gadolinium pyrosilicate (Gd₂Si₂O₇) (No. 2), (001)-oriented surface, O termination above O and O; DFT (r2SCAN); E − E_VBM of occupied surface states 0.38 eV; isotropic part of the surface stress tensor (positive for tension) -0.1 N/m